DFT results

Within r²SCAN, Al$_{3}$NAs$_{2}$ (I$\bar{4}$m2) is found to have a conventional cell volume (12 atoms) of 212.5 Å³. Ti$_{2}$C (dititanium carbide) (R$\bar{3}$m) was studied in LDA, where its unit cell volume (hexagonal axes) equals 113.2 Å³ and its number of formula units Z equals 3. Within r²SCAN, NaLiSe (P4/nmm) is found to have a volume of the unit cell (6 atoms) of 119.2 Å³. Pt$_{2}$O$_{5}$Se (Cmcm) was studied in r2SCAN+rVV10, where its volume of the conventional unit cell equals 856.3 Å³ and its number of atoms in the cell equals 64.